vdW-DF3-opt1 predicts that BaIn2Se2Te2 in Cccm, No. 66 has a cell volume of 954.6 Å³, a number of atoms in the cell of 28 and a volume per atom of 34.09 Å³.
hybrid DFT (HSE06) gives AgAlS2 (silver aluminum sulfide) in R3m, No. 160 a cell volume (hexagonal axes) of 221.4 Å³ and a number of atoms in the cell of 12.
HISS gives Be2Cd2STe3 in Pmm2, No. 25 a cell volume of 205.4 Å³ and a number of formula units Z of 1.
DFT (r2SCAN) predicts that Nb3Fe2CoB in Fd-3m, No. 227 has a cell volume (Z = 16) of 1559 Å³ and a volume per atom of 13.92 Å³.
DFT (r2SCAN) predicts that Hf2Cr3Co in C2/m, No. 12 has a cell volume of 181.9 Å³ and a number of atoms in the cell of 12.
hybrid DFT (HSE06) gives Ba2CaTeO6 in Fm-3m a cell volume of 592.4 Å³ and a number of formula units Z of 4.
PET-OMat-S (machine-learned potential) predicts that Hf2TiSiO8 in Cmm2 has a cell volume (Z = 2) of 263.0 Å³.
DFT-PBEsol predicts that cotunnite (lead chloride) has a cell volume (Z = 4) of 306.6 Å³.
MACE-MPA-0 (machine-learned potential) gives CrNbO4 (chromium niobate) in I-4m2, No. 119 a cell volume of 150.7 Å³ and a number of atoms in the cell of 12.
DFT (r2SCAN) gives SrZrO3 (strontium zirconate) in Pnma, No. 62 a cell volume of 278.6 Å³, a number of atoms in the cell of 20 and a volume per atom of 13.93 Å³.
r2SCAN+rVV10 predicts that Sc2MgGeP4 in P2/m, No. 10 has a cell volume (80 atoms) of 1598 Å³.
r2SCAN+rVV10 predicts that Hf2AsTe2 in R-3m has a cell volume (hexagonal axes) of 386.7 Å³, a number of atoms in the cell of 15 and a volume per atom of 25.78 Å³.
r2SCAN+rVV10 gives In3Se2S2 in R-3m, No. 166 a cell volume (hexagonal axes) of 497.7 Å³ and a number of formula units Z of 3.
DFT-PBEsol gives CoRh3Ni4Cu6 in Pm, No. 6 a cell volume of 163.0 Å³ and a number of atoms in the cell of 14.
DFT-PBE gives ZrSnS4 in Cmmm a cell volume (Z = 2) of 286.9 Å³ and a volume per atom of 23.91 Å³.
DFT (r2SCAN) gives MgCo2O4 (magnesium cobaltite) in P4_122, No. 91 a cell volume (28 atoms) of 270.2 Å³.
DFT (r2SCAN) gives Ti3NiO in Cmcm, No. 63 a cell volume of 252.2 Å³ and a number of atoms in the cell of 20.
DFT (r2SCAN) gives WCoNiSi3 in Pmm2 a cell volume (6 atoms) of 81.44 Å³ and a volume per atom of 13.57 Å³.
DFT-PBEsol gives D022 vanadium trialuminide a cell volume (Z = 2) of 115.3 Å³.
hybrid DFT (HSE06) gives Li2MgSiS4 in I-4, No. 82 a cell volume of 323.4 Å³ and a number of atoms in the cell of 16.
DFT (r2SCAN) gives Ba12La8ZrTi7Nb8O60 in P3m1 a cell volume (96 atoms) of 1300 Å³.
MACE-MPA-0 (machine-learned potential) predicts that LuCu2O4 in I4_1/a, No. 88 has a cell volume (28 atoms) of 299.5 Å³.
DFT-PBE gives C15 LuFe2 in Fd-3m, No. 227 a cell volume of 364.1 Å³, a number of atoms in the cell of 24 and a volume per atom of 15.17 Å³.
DFT-PBEsol gives ordered Si0.5Ge0.5 in Fm-3m, No. 225 a cell volume of 140.3 Å³ and a number of atoms in the cell of 8.
MACE-MPA-0 (machine-learned potential) gives M'-LuTaO4 in P2/c (remark: doubtful: it relaxed to a cell whose proportions differ from the given one's by over 8%) a cell volume (Z = 2) of 151.5 Å³.
MACE-MPA-0 (machine-learned potential) predicts that SiGe3C6 in Cm has a cell volume of 215.8 Å³ and a number of atoms in the cell of 20.
r2SCAN+D3(BJ) predicts that Cs2IrFCl5 in I4mm, No. 107 has a cell volume (18 atoms) of 510.8 Å³ and a volume per atom of 28.38 Å³.
r2SCAN+rVV10 gives BaInSe2Cl in Pmc2_1, No. 26 a cell volume (10 atoms) of 298.9 Å³ and a volume per atom of 29.89 Å³.
DFT (r2SCAN) predicts that Ni4InSb in Cmcm, No. 63 has a cell volume of 336.7 Å³, a number of atoms in the cell of 24 and a volume per atom of 14.03 Å³.
HSEsol gives SrCu16Be7SnSi7Te32 in Cmm2, No. 35 a cell volume of 3237 Å³ and a number of atoms in the cell of 128.
B1WC gives Cd2PbZnSe4 in I-42m, No. 121 a cell volume (Z = 2) of 458.1 Å³.
r2SCAN+SOC predicts that CoAl in P213 has a cell volume (Z = 4) of 94.08 Å³.